First-principles data

When Sr6YAl(BO3)6 [R-3] is calculated with r²SCAN, the root-mean-square displacement of Sr along one axis at 298 K is 0.083 angstrom, the root-mean-square displacement of Y along one axis at 298 K is 0.072 angstrom, the root-mean-square displacement of Al along one axis at 298 K is 0.068 angstrom, the root-mean-square displacement of B along one axis at 298 K is 0.075 angstrom and the root-mean-square displacement of O along one axis at 298 K is 0.088 angstrom. When Hf3NiPd3As4 [Pm] is calculated with r²SCAN, the root-mean-square displacement of Hf along one axis at 298 K is 0.070 angstrom, the root-mean-square displacement of Ni along one axis at 298 K is 0.090 angstrom, the root-mean-square displacement of Pd along one axis at 298 K is 0.084 angstrom and the root-mean-square displacement of As along one axis at 298 K is 0.074 angstrom. When Ba2SnO2Se2 [I4/mmm] is calculated with r²SCAN, the root-mean-square displacement of Ba along one axis at 298 K is 0.095 angstrom, the root-mean-square displacement of Sn along one axis at 298 K is 0.077 angstrom, the root-mean-square displacement of O along one axis at 298 K is 0.105 angstrom and the root-mean-square displacement of Se along one axis at 298 K is 0.093 angstrom. When TlFeBr3 [Pnma] is calculated with r2SCAN+U+rVV10, the root-mean-square displacement of Tl along one axis at 298 K is 0.167 angstrom, the root-mean-square displacement of Fe along one axis at 298 K is 0.126 angstrom and the root-mean-square displacement of Br along one axis at 298 K is 0.129 angstrom. When InSiO3 [P-31m] is calculated with r²SCAN, the root-mean-square displacement of In along one axis at 298 K is 0.069 angstrom, the root-mean-square displacement of Si along one axis at 298 K is 0.062 angstrom and the root-mean-square displacement of O along one axis at 298 K is 0.073 angstrom. When RbClO4 [Pnma] is calculated with r²SCAN, the root-mean-square displacement of Rb along one axis at 298 K is 0.178 angstrom, the root-mean-square displacement of Cl along one axis at 298 K is 0.164 angstrom and the root-mean-square displacement of O along one axis at 298 K is 0.213 angstrom. We ran r²SCAN on Rb2RhF6 [P-3m1] and found that its root-mean-square displacement of Rb along one axis at 298 K is 0.139 angstrom, its root-mean-square displacement of Rh along one axis at 298 K is 0.111 angstrom and its root-mean-square displacement of F along one axis at 298 K is 0.151 angstrom. When Li2C2 (lithium carbide) [Immm] is calculated with r²SCAN, the root-mean-square displacement of Li along one axis at 298 K is 0.120 angstrom and the root-mean-square displacement of C along one axis at 298 K is 0.107 angstrom.